DFT results

Compound  Space group  Method  Remark  net magnetic moment [μB per formula unit]
Cs2NaVCl6  Fm-3m  r2SCAN+U+rVV10  the magnetic order is undecided  2.0
MgCu3O4  P-43m  DFT (PBEsol)  another spin order may be lower  2.27
Zr3TaC4  Pm-3m  DFT (r2SCAN)  -  0.00
Sr2MnF6  Cmce  DFT (r2SCAN)  -  0.00
CoPd4Ag  P4/mmm  DFT (r2SCAN)  -  0.00
Li2TlLuO4  Pmc2_1  DFT (r2SCAN)  -  0.00
In6Zr9N13  P-3m1  DFT (PBEsol)  -  0.00
Cd7Ga3Sb3S7  Pmm2  DFT (r2SCAN)  -  0.00
CaHfTeO6  P312  DFT (r2SCAN)  -  0.00
CuAl24B7N32  P1  DFT (r2SCAN)  the magnetic order is undecided  2.00
NpP2BrO8  P-1  DFT (r2SCAN)  -  2.00
Li2Zn3Mo4N8  R-3m  DFT (PBEsol)  -  0.00